Calculated properties

Crystal	Space group	Method	Magnetic moment [μB/atom]	measured
Ni6PdAl	P4/mmm	r²SCAN	0.42	-
orthorhombic Ni2PuO6	Pnnm	r2SCAN+U	0.44	-
Na2Ba2(O2)3	P21/c	r²SCAN	0.00	-
Co2VGa	Fm-3m	rev-vdW-DF2	0.50	saturation moment per atom 0.487 μB (at 4.2 or 5 K)